Calculated properties

GdBiO3 (R-3) / r²SCAN / magnetic moment: 0.00 μB per formula unit
Rh3In2S2 (R-3m) / r²SCAN / magnetic moment: 0.00 μB per formula unit
Cr2OsN4 (Fd-3m) / r²SCAN / magnetic moment: 0.00 μB per formula unit
NaCrS2 (P-3m1) / GGA-PBEsol (remark: other calculations of this phase find no net moment) / magnetic moment: 3.0 μB per formula unit
VTe2 (P-3m1) / r2SCAN+rVV10 (remark: other calculations of this phase find no net moment) / magnetic moment: 1.39 μB per formula unit
Sc3InO6 (Ia-3) / HSE / magnetic moment: 0.00 μB per formula unit
TlCa2IrO6 (C2/m) / r²SCAN / magnetic moment: 0.00 μB per formula unit
BaTaPN4 (I-4) / r²SCAN / magnetic moment: 0.00 μB per formula unit
Ba4Fe3O10 (Cmce) / r2SCAN+U (remark: the magnetic order is undecided) / magnetic moment: 12.00 μB per formula unit
La4As3Te (R-3m) / r²SCAN / magnetic moment: 0.00 μB per formula unit
CuV8O20 (C2) / r²SCAN (remark: the magnetic order is undecided) / magnetic moment: 0.99 μB per formula unit
NbMnP (P-62m) / r²SCAN / magnetic moment: 0.80 μB per formula unit
ErHf2Os3 (P4/mmm) / r²SCAN (remark: 4f moments left out) / magnetic moment: 0.00 μB per formula unit
CoPdNi6 (P-6m2) / GGA-PBEsol (remark: another spin order may be lower) / magnetic moment: 6.03 μB per formula unit
Ca2Ag5Bi5Ge5(OH)Se16F (P21/m) / r2SCAN+rVV10 / magnetic moment: 0.00 μB per formula unit
Ba2MnTeO6 (Fm-3m) / HSE (remark: not the ground state) / magnetic moment: 5.0 μB per formula unit
Sr3IrO5 (C2/c) / HSE (remark: the magnetic order is undecided) / magnetic moment: 0.33 μB per formula unit
BeSO4·4H2O (I-4c2) / r2SCAN+rVV10 / magnetic moment: 0.00 μB per formula unit
Ti4Co4Ge7 (I4/mmm) / r²SCAN / magnetic moment: 0.00 μB per formula unit
Sr7HgO8 (Fm-3m) / r²SCAN / magnetic moment: 0.00 μB per formula unit
BaFe2H6 (P6/mmm) / r2SCAN+rVV10 (remark: other calculations of this phase find no net moment) / magnetic moment: 5.15 μB per formula unit
Li3MgZrNb3W4O24 (R3) / r²SCAN / magnetic moment: 0.00 μB per formula unit
Cs2SnSb2S6 (P-3) / r2SCAN+rVV10 / magnetic moment: 0.00 μB per formula unit
UCoP2 (P4/nmm) / PBEsol+SOC / magnetic moment: 1.20 μB per formula unit